[r²SCAN] Fe2NiAuN (space group P4/mmm): field gradient Vzz (N) = 1.04 ×10²¹ V/m², field gradient's asymmetry (N) = 0.46, quadrupole coupling size (N) = 0.514 MHz, highest NQR line (N) = 0.444 MHz
[r²SCAN] zinc-blende GaP (space group F-43m), P vacancy (remark: v_P can rearrange into a lower defect): metastable transition level above valence band (+3/+2) = -0.07 eV, metastable transition level above valence band (+2/+1) = -0.16 eV, metastable transition level above valence band (+1/0) = 0.98 eV, metastable transition level above valence band (0/-1) = 0.77 eV, metastable transition level above valence band (-1/-2) = 1.75 eV